Computed values

1. W-Rh-Ir compound WRhIr2 (Ama2): DFT-r2SCAN energy above the convex hull 0.0 meV atom⁻¹, cohesive energy (E_coh) 7.26 eV per atom, density of states at the Fermi level 0.58 per eV per atom, unrenormalized Sommerfeld coefficient γ0 5.52 mJ/(mol K²), density ρ 19.47 g/cc, SOC-corrected formation energy -0.344 eV per atom
2. Mn2PdTe4 (Fd-3m): r²SCAN+rVV10 energy above the convex hull 78 meV atom⁻¹, cohesive energy (E_coh) 3.45 eV per atom, density of states at the Fermi level 0.40 per eV per atom, unrenormalized Sommerfeld coefficient γ0 6.65 mJ/(mol K²), density ρ 6.72 g/cc, SOC-corrected formation energy -0.392 eV per atom
3. Ba-Ag-Au-Sn compound Ba2Ag3AuSn4 (P-4m2): DFT-r2SCAN energy above the convex hull 27 meV atom⁻¹, cohesive energy (E_coh) 3.37 eV per atom, density of states at the Fermi level 0.45 per eV per atom, unrenormalized Sommerfeld coefficient γ0 10.7 mJ/(mol K²), density ρ 7.89 g/cc, SOC-corrected formation energy -0.461 eV per atom
4. Y4PS2 (C2/m): DFT-r2SCAN energy above the convex hull 105 meV atom⁻¹, cohesive energy (E_coh) 5.46 eV per atom, density of states at the Fermi level 0.44 per eV per atom, unrenormalized Sommerfeld coefficient γ0 7.21 mJ/(mol K²), density ρ 4.42 g/cc
5. Sc-Pd-Au compound Sc2Pd3Au2 (C2/m): DFT-r2SCAN energy above the convex hull 43 meV atom⁻¹, cohesive energy (E_coh) 4.73 eV per atom, density of states at the Fermi level 0.40 per eV per atom, unrenormalized Sommerfeld coefficient γ0 6.51 mJ/(mol K²), density ρ 11.33 g/cc, SOC-corrected formation energy -0.857 eV per atom
6. magnesium iridium aluminum silicide Mg4Ir2AlSi (P-6m2): DFT-r2SCAN energy above the convex hull 13 meV atom⁻¹, cohesive energy (E_coh) 4.26 eV per atom, density of states at the Fermi level 0.40 per eV per atom, unrenormalized Sommerfeld coefficient γ0 7.60 mJ/(mol K²), density ρ 6.53 g/cc, SOC-corrected formation energy -0.580 eV per atom
7. W-Co-Ru compound WCoRu (Ima2): DFT-r2SCAN energy above the convex hull 119 meV atom⁻¹, cohesive energy (E_coh) 6.23 eV per atom, density of states at the Fermi level 0.81 per eV per atom, unrenormalized Sommerfeld coefficient γ0 5.70 mJ/(mol K²), density ρ 14.37 g/cc, SOC-corrected formation energy 0.104 eV per atom
8. Pd-Ga-Sn compound Pd8GaSn2 (Immm): DFT-r2SCAN energy above the convex hull 60 meV atom⁻¹, cohesive energy (E_coh) 4.31 eV per atom, density of states at the Fermi level 0.29 per eV per atom, unrenormalized Sommerfeld coefficient γ0 7.6 mJ/(mol K²), density ρ 10.75 g/cc, SOC-corrected formation energy -0.474 eV per atom
9. AgZr4S8 (F-43m): DFT-r2SCAN energy above the convex hull 19 meV atom⁻¹, cohesive energy (E_coh) 5.43 eV per atom, density of states at the Fermi level 0.31 per eV per atom, unrenormalized Sommerfeld coefficient γ0 9.6 mJ/(mol K²), density ρ 4.03 g/cc
10. Pt2Te3Se (C2/m): r²SCAN+rVV10 energy above the convex hull 16 meV atom⁻¹, cohesive energy (E_coh) 4.16 eV per atom, density of states at the Fermi level 0.36 per eV per atom, unrenormalized Sommerfeld coefficient γ0 5.16 mJ/(mol K²), density ρ 9.86 g/cc, SOC-corrected formation energy -0.393 eV per atom
11. W-Ni-Rh-Pt compound WNi2RhPt (P21/m): DFT-r2SCAN energy above the convex hull 68 meV atom⁻¹, cohesive energy (E_coh) 5.82 eV per atom, density of states at the Fermi level 0.71 per eV per atom, unrenormalized Sommerfeld coefficient γ0 8.40 mJ/(mol K²), density ρ 15.16 g/cc, SOC-corrected formation energy -0.130 eV per atom
12. cesium nickel iron chloride CsNiFe2Cl8 (C2/m): r²SCAN+U+rVV10 energy above the convex hull 99 meV atom⁻¹, density of states at the Fermi level 0.66 per eV per atom, unrenormalized Sommerfeld coefficient γ0 18.7 mJ/(mol K²), density ρ 3.02 g/cc
13. Sc-Mg-Pd compound Sc3Mg4Pd4 (Immm): DFT-r2SCAN energy above the convex hull 59 meV atom⁻¹, cohesive energy (E_coh) 3.81 eV per atom, density of states at the Fermi level 0.55 per eV per atom, unrenormalized Sommerfeld coefficient γ0 14.2 mJ/(mol K²), density ρ 5.20 g/cc
14. V-W-Mo compound VW2Mo5 (I4/mmm): DFT-r2SCAN energy above the convex hull 7 meV atom⁻¹, cohesive energy (E_coh) 6.15 eV per atom, density of states at the Fermi level 0.47 per eV per atom, unrenormalized Sommerfeld coefficient γ0 8.96 mJ/(mol K²), density ρ 12.09 g/cc, SOC-corrected formation energy -0.052 eV per atom
15. yttrium manganese ruthenium carbide YMnRuC2 (I-4m2): DFT-r2SCAN energy above the convex hull 256 meV atom⁻¹, cohesive energy (E_coh) 5.83 eV per atom, density of states at the Fermi level 0.41 per eV per atom, unrenormalized Sommerfeld coefficient γ0 4.80 mJ/(mol K²), density ρ 7.00 g/cc
16. NdNi2As2 (I4/mmm): DFT-r2SCAN energy above the convex hull 23 meV atom⁻¹, density of states at the Fermi level 0.37 per eV per atom, unrenormalized Sommerfeld coefficient γ0 4.35 mJ/(mol K²), density ρ 8.21 g/cc